First-principles data

| Compound | Space group | Method | Result |
|---|---|---|---|
| orthorhombic Pb<sub>4</sub>Sr<sub>5</sub> | Pnma, no. 62 | r2SCAN | states at the Fermi level per eV per atom of its element (Sr 4d) 0.49; states at the Fermi level per eV per atom of its element (Pb 6s) 0.007; states at the Fermi level per eV per atom of its element (Pb 6p) 0.89 |
| tetragonal Pd<sub>12</sub>La | I4/mmm, no. 139 | r2SCAN | states at the Fermi level per eV per atom of its element (La 5d) 0.19; states at the Fermi level per eV per atom of its element (La 4f) 0.013; states at the Fermi level per eV per atom of its element (Pd 4d) 1.31 |
| hexagonal Nb<sub>4</sub>NiSe<sub>8</sub> | P6<sub>3</sub>/mmc, no. 194 | r2SCAN | states at the Fermi level per eV per atom of its element (Ni 3d) 0.35; states at the Fermi level per eV per atom of its element (Nb 4d) 0.69; states at the Fermi level per eV per atom of its element (Se 4p) 0.11 |
| Zr6AuTe2 | P-62m | r2SCAN | states at the Fermi level per eV per atom of its element (Zr 4d) 0.61; states at the Fermi level per eV per atom of its element (Au 5d) 0.18; states at the Fermi level per eV per atom of its element (Te 5s) 0.011; states at the Fermi level per eV per atom of its element (Te 5p) 0.050 |
| monoclinic ZnRh<sub>6</sub>Ni | C2/m, no. 12 | r2SCAN | states at the Fermi level per eV per atom of its element (Ni 3d) 1.17; states at the Fermi level per eV per atom of its element (Rh 4d) 0.88; states at the Fermi level per eV per atom of its element (Zn 3d) 0.022 |
| tetragonal ReWV<sub>6</sub> | P4/mmm, no. 123 | r2SCAN | states at the Fermi level per eV per atom of its element (V 3d) 1.14; states at the Fermi level per eV per atom of its element (W 5d) 0.52; states at the Fermi level per eV per atom of its element (Re 5d) 0.38 |
| Mn2Pd5Si | Pbam | r2SCAN | states at the Fermi level per eV per atom of its element (Mn 3d) 0.081; states at the Fermi level per eV per atom of its element (Pd 4d) 0.12; states at the Fermi level per eV per atom of its element (Si 3p) 0.33 |
| tetragonal Ir<sub>2</sub>NbTiSr | I-4m2, no. 119 | r2SCAN | states at the Fermi level per eV per atom of its element (Sr 4d) 0.40; states at the Fermi level per eV per atom of its element (Ti 3d) 0.90; states at the Fermi level per eV per atom of its element (Nb 4d) 0.95; states at the Fermi level per eV per atom of its element (Ir 5d) 0.22 |
| orthorhombic In<sub>4</sub>ZnCa | Cmcm, no. 63 | r2SCAN | states at the Fermi level per eV per atom of its element (Ca 3d) 0.31; states at the Fermi level per eV per atom of its element (Zn 3d) 0.010; states at the Fermi level per eV per atom of its element (In 5s) 0.12; states at the Fermi level per eV per atom of its element (In 5p) 0.29 |
| monoclinic Al<sub>2</sub>GaY<sub>2</sub> | C2/m, no. 12 | r2SCAN | states at the Fermi level per eV per atom of its element (Y 4d) 0.82; states at the Fermi level per eV per atom of its element (Ga 4s) 0.021; states at the Fermi level per eV per atom of its element (Ga 4p) 0.23; states at the Fermi level per eV per atom of its element (Al 3p) 0.23 |
| Ca3Pt2In | Immm | r2SCAN | states at the Fermi level per eV per atom of its element (Ca 3d) 0.44; states at the Fermi level per eV per atom of its element (Pt 5d) 0.17; states at the Fermi level per eV per atom of its element (In 5s) 0.056; states at the Fermi level per eV per atom of its element (In 5p) 0.80 |
| tetragonal Sc<sub>5</sub>As<sub>4</sub>P | I4/m, no. 87 | r2SCAN | states at the Fermi level per eV per atom of its element (Sc 3d) 0.13; states at the Fermi level per eV per atom of its element (As 4s) 0.00; states at the Fermi level per eV per atom of its element (As 4p) 0.077; states at the Fermi level per eV per atom of its element (P 3p) 0.063 |
| hexagonal NiZr<sub>2</sub>Sb<sub>2</sub> | P6<sub>3</sub>/mmc, no. 194 | r2SCAN | states at the Fermi level per eV per atom of its element (Zr 4d) 0.41; states at the Fermi level per eV per atom of its element (Ni 3d) 0.14; states at the Fermi level per eV per atom of its element (Sb 5s) 0.005; states at the Fermi level per eV per atom of its element (Sb 5p) 0.033 |
| orthorhombic Al<sub>2</sub>ZnMg<sub>5</sub> | Cmcm, no. 63 | r2SCAN | states at the Fermi level per eV per atom of its element (Zn 3d) 0.012; states at the Fermi level per eV per atom of its element (Al 3p) 0.42 |
| tetragonal NiCoTi<sub>6</sub> | I4/mmm, no. 139 | r2SCAN | states at the Fermi level per eV per atom of its element (Ti 3d) 0.85; states at the Fermi level per eV per atom of its element (Co 3d) 0.27; states at the Fermi level per eV per atom of its element (Ni 3d) 0.40 |
| monoclinic Pd<sub>5</sub>Ni<sub>2</sub> | C2/c, no. 15 | r2SCAN | states at the Fermi level per eV per atom of its element (Ni 3d) 0.90; states at the Fermi level per eV per atom of its element (Pd 4d) 0.68 |
| tetragonal CoNiCa<sub>2</sub>O<sub>6</sub> | I4/m, no. 87 | r2SCAN+U | states at the Fermi level per eV per atom of its element (Ca 3d) 0.014; states at the Fermi level per eV per atom of its element (Ni 3d) 0.14; states at the Fermi level per eV per atom of its element (Co 3d) 0.11; states at the Fermi level per eV per atom of its element (O 2p) 0.23 |
| rhombohedral Ba<sub>3</sub>As | R-3m, no. 166 | r2SCAN+rVV10 | states at the Fermi level per eV per atom of its element (Ba 5d) 0.18; states at the Fermi level per eV per atom of its element (As 4s) 0.012; states at the Fermi level per eV per atom of its element (As 4p) 0.015 |
| orthorhombic CuPd<sub>2</sub>La<sub>2</sub> | Immm, no. 71 | r2SCAN | states at the Fermi level per eV per atom of its element (La 5d) 1.14; states at the Fermi level per eV per atom of its element (La 4f) 0.097; states at the Fermi level per eV per atom of its element (Pd 4d) 0.18; states at the Fermi level per eV per atom of its element (Cu 3d) 0.11 |
| orthorhombic BiGaAu<sub>2</sub> | Pmmn, no. 59 | r2SCAN | states at the Fermi level per eV per atom of its element (Au 5d) 0.099; states at the Fermi level per eV per atom of its element (Ga 4s) 0.11; states at the Fermi level per eV per atom of its element (Ga 4p) 0.39; states at the Fermi level per eV per atom of its element (Bi 6s) 0.029; states at the Fermi level per eV per atom of its element (Bi 6p) 0.54 |
| orthorhombic AgTlKCl<sub>4</sub> | Cmcm, no. 63 | r2SCAN+rVV10 | states at the Fermi level per eV per atom of its element (Tl 6s) 0.098; states at the Fermi level per eV per atom of its element (Tl 6p) 0.033; states at the Fermi level per eV per atom of its element (Ag 4d) 0.75; states at the Fermi level per eV per atom of its element (Cl 3p) 0.39 |
| hexagonal Pt<sub>5</sub>Y | P6/mmm, no. 191 | r2SCAN | states at the Fermi level per eV per atom of its element (Y 4d) 0.24; states at the Fermi level per eV per atom of its element (Pt 5d) 0.62 |
| orthorhombic Au<sub>5</sub>Sr<sub>6</sub>As | Immm, no. 71 | r2SCAN | states at the Fermi level per eV per atom of its element (Sr 4d) 0.57; states at the Fermi level per eV per atom of its element (Au 5d) 0.033; states at the Fermi level per eV per atom of its element (As 4s) 0.018; states at the Fermi level per eV per atom of its element (As 4p) 0.20 |
| Sc5IrPt2 | Pbam | r2SCAN | states at the Fermi level per eV per atom of its element (Sc 3d) 0.66; states at the Fermi level per eV per atom of its element (Ir 5d) 0.14; states at the Fermi level per eV per atom of its element (Pt 5d) 0.16 |